Calculated properties

r2SCAN predicts that Sc$_6$Ge$_2$BiTe$_3$ (space group #12) has a quadrupole coupling size (Bi) of 42.0 MHz and a highest NQR line (Bi) of 7.00 MHz.
PBEsol predicts that ordered La$_3$P$_2$Se$_{0.5}$S$_{0.5}$ (space group #12) has a density of states within about 0.4 eV of the Fermi level of 0.311 states/eV per atom, a shear modulus (Hill average) of 45.21 GPa, a Young's modulus (Hill average) of 114.0 GPa, a highest zone-centre vibration of the computed cell of 272.1 cm⁻¹, an energy of mixing from La3P2S and La3P2Se in the P-3m1 structure of 2.671 meV/atom and a Poisson's ratio (Hill average) of 0.261.
Boltzmann equation in r2SCAN, with Ca's mass set to 87.6 gives aragonite (CaCO$_3$) (temperature: 300, mass of: Ca, mass: 87.6) a share of the lattice thermal conductivity that is tunnelling between modes at 300 K by the Boltzmann equation in r2SCAN, with one element's mass changed of 17.02 %, a share of the heat-carrying phonons' scattering that is by four-phonon collisions at 300 K by the Boltzmann equation in r2SCAN, with one element's mass changed of 18.3 %, a free path beyond which half of the heat is carried at 300 K by the Boltzmann equation in r2SCAN, with one element's mass changed of 8.1 nm, a lattice thermal conductivity along a at 300 K by the Boltzmann equation in r2SCAN, with one element's mass changed of 2.41 W/(m K), a lattice thermal conductivity along b at 300 K by the Boltzmann equation in r2SCAN, with one element's mass changed of 2.22 W/(m K) and a lattice thermal conductivity along c at 300 K by the Boltzmann equation in r2SCAN, with one element's mass changed of 1.98 W/(m K).
r2SCAN predicts that IrAgZn$_6$ (space group #25) has a states at the Fermi level per eV per atom of its element (Ir 5d) of 0.55, a states at the Fermi level per eV per atom of its element (Ag 4d) of 0.040 and a states at the Fermi level per eV per atom of its element (Zn 3d) of 0.008.
r2SCAN predicts that Pt$_6$Cu$_5$B (space group #71) has a mean Bader charge (Pt) of -0.38 e, a mean Bader charge (Cu) of 0.38 e and a mean Bader charge (B) of 0.37 e.
PBEsol gives LaPt$_2$Al$_3$ (space group #191) a lowest optical phonon at the zone centre (negative if imaginary) of 86.88 cm⁻¹, a resistivity from phonons at 300 K (in the basal plane) of 31.60 μΩ cm, a resistivity from phonons at 300 K (along c) of 18.96 μΩ cm, an electron-phonon coupling constant λ of 0.910 and an electrons' mean free path at 300 K of 5.890 nm.
r2SCAN predicts that Zn$_4$B$_6$O$_{12}$Se (space group #217) has a bulk modulus of 191 GPa.
r2SCAN's bands fitted to HSE06's (with spin-orbit coupling) gives HfMoTe2SeS (space group P-3m1) (temperature: 300, bands: hse06, doping: 20) a band gap of the bands used, in HSE06 with spin-orbit coupling, negative for an overlap of 0.09 eV.
r2SCAN+rVV10 predicts that CuFeSe$_2$ (space group #115) (remark: not the ground state) has a lowest optical phonon at the zone centre (negative if imaginary) of 103.3 cm⁻¹.
r2SCAN gives LiMg$_2$Tl (space group #225) an electrons per atom (filled shells, Tl 6s) of 1.7, a band centre from the Fermi level (filled shells, Tl 6s) of -7.50 eV, an electrons per atom (filled shells, Tl 6p) of 4.0 and a band centre from the Fermi level (filled shells, Tl 6p) of -2.64 eV.
r2SCAN gives Zr$_6$C$_2$ON$_3$ (space group #12) an interband ε2 (3 eV) of 2.3 and an interband ε2 (5 eV) of 6.4.
r2SCAN gives ScMnNi (space group #74) a quadrupole coupling size (Mn) of 34.7 MHz, a highest NQR line (Mn) of 10.2 MHz, a field gradient Vzz (Ni) of -2.43 ×10²¹ V/m², a field gradient's asymmetry (Ni) of 0.29, a quadrupole coupling size (Ni) of 9.53 MHz and a highest NQR line (Ni) of 4.83 MHz.
r2SCAN gives MgBe$_2$S$_3$ (space group #9) (at 300 kelvin) a frequency below which heat is carried in 100 nm grains (50%) of 115 cm-1 and a frequency below which heat is carried in 100 nm grains (90%) of 261 cm-1.
r2SCAN gives LaRu$_2$Ga$_3$ (space group #191) a nearest neighbours (Ru–Ga) of 2.58 Å and a nearest neighbours (La–Ru) of 3.19 Å.
r2SCAN+rVV10 predicts that the As$_2$Se$_3$(010)/MoSe$_2$(0001) interface has a work of separation of 0.292 J/m², a shortest distance across of 3.32 Å and an interface dipole of -0.00431 eV.
r2SCAN with spin–orbit coupling gives n-type carriers in AgC$_5$O$_3$NH$_4$S (space group #5) a highest power factor over relaxation time (300 K) of 11 ×10¹⁰ W/(m K² s), a highest power factor over relaxation time (600 K) of 17 ×10¹⁰ W/(m K² s) and a highest power factor over relaxation time (900 K) of 18 ×10¹⁰ W/(m K² s).
r2SCAN predicts that Y$_6$Ag$_5$Zn (space group #65) has a mean Bader basin volume (Y) of 17.3 Å³, a mean Bader basin volume (Ag) of 30.5 Å³ and a mean Bader basin volume (Zn) of 27.7 Å³.
rev-vdW-DF2 gives HfRh6Ga (space group P4/mmm) a volume of 14.6 Å³ per atom.
r2SCAN gives LiPtH3 (space group Pm-3m) a calculated band gap of 0.00 eV.
r2SCAN predicts that Sr2LaAl2O7 (space group I4/mmm) has an interband ε2 (3 eV) of 0.07 and an interband ε2 (5 eV) of 0.01.
r2SCAN predicts that CaBi$_2$O$_6$ (space group #136) (at 600 kelvin) has a lattice thermal conductivity of 4.0 W/(m K), an isotopically pure lattice thermal conductivity of 4.0 W/(m K), a lattice thermal conductivity in 100 nm grains of 3.0 W/(m K), a lattice thermal diffusivity of 1.4 mm²/s, an isochoric heat capacity of 2.76 MJ/(m³ K) and a heat capacity weighted anharmonic linewidth percent of frequency of 4.7.
r2SCAN predicts that Ca$_3$Ag$_2$Zn (space group #65) has a plasma frequency of 5.82 eV, a rms Fermi velocity of 6.48 ×10⁵ m/s, a resistivity times mean free path of 10.5 ×10⁻¹⁶ Ω m², a lowest plasma frequency of 5.60 eV, a highest plasma frequency of 6.08 eV and a resistivity times mean free path along best axis of 9.94 ×10⁻¹⁶ Ω m².
r2SCAN gives Zr$_2$Pt$_2$GaSb (space group #122) (at 300 kelvin) a cubic forces at classical thermal displacements percent of harmonic of 14, a four phonon percent of heat carrying phonons scattering of 4 and a tunnelling percent of conductivity of 3.
r2SCAN gives Ni4SnBiSb2 (space group Pmm2) (1 + 1 superlattice) a volume of 17.1 Å³ per atom.